Simulation summary

1. PtMg2SrSi (No. 107): r2SCAN meta-GGA mean atoms-in-molecules (AIM) basin volume for Sr 19.5 Å³, mean atoms-in-molecules (AIM) basin volume for Mg 7.2 Å³, mean atoms-in-molecules (AIM) basin volume for Pt 41.4 Å³, mean atoms-in-molecules (AIM) basin volume for Si 35.5 Å³
2. defect chalcopyrite ZnGa2Te4 (I-4), electrons: HSE06+SOC maximum PF/τ at 300 K with a Seebeck coefficient of at least 100 μV/K in magnitude 8.8 ×10¹⁰ W/(m K² s), maximum PF/τ at 600 K with a Seebeck coefficient of at least 100 μV/K in magnitude 34 ×10¹⁰ W/(m K² s)
3. C12H12CdI2N2 (No. 15): r2SCAN+rVV10 shear modulus 4.7 GPa, modulus of elasticity 12.5 GPa, Poisson's ratio 0.33, density ρ 2.61 g/cc, bulk modulus (K) 11.6 GPa, elastic anisotropy (universal index) 5.2
4. Ta2CrPt9 (P4/mmm): r2SCAN+SOC anisotropy constant K -1.34 MJ/m³, magneto-crystalline anisotropy energy E_MCA -1.6 meV per magnetic atom, spin part of the magnetisation 0.26 T
5. GdCsS4 (No. 125), 155Gd Mössbauer spectrum: r2SCAN+rVV10 gadolinium isomer shift δIS (rel. to source in SmPd3 matrix) 0.57 mm/s, quadrupole coupling eQV_zz at the Gd site 1.66 mm/s, principal component of the electric field gradient at the gadolinium site 3.77 ×10²¹ V/m², Gd-site field-gradient asymmetry parameter 0.00
6. Li2MnNpS4 (P2/m): r2SCAN meta-GGA magnitude of the Mn spin magnetic moment with spin-orbit coupling 4.36 Bohr magnetons, magnitude of the Np spin magnetic moment with spin-orbit coupling 2.76 Bohr magnetons
7. Zn2CuRu (No. 12), neutral zinc on the copper site, 36-atom host supercell, chemical potentials taken from the elemental phases: GGA-PBEsol formation enthalpy 0.08 eV
8. US2I2 (No. 12): r2SCAN+rVV10 U 6d orbital occupancy per atom 2.4, U 5f orbital occupancy per atom 2.9, band center ε_5f − E_VBM of occupied U states -0.52 eV, S 3p orbital occupancy per atom 4.1, band center ε_3p − E_VBM of occupied S states -3.23 eV, I 5p orbital occupancy per atom 5.1